Crystal & Method & Remark & r2SCAN activation energy for H$_2$ dissociation from the gas phase [eV] & r2SCAN transition-state energy for H$_2$ dissociation [eV] & Energy of dissociatively adsorbed H$_2$ with adjacent fragments, using the r²SCAN functional [eV] \\
\hline
face-centered cubic elemental magnesium (100) & r2SCAN & on (100) & 0.891 & 0.89 & -0.08 \\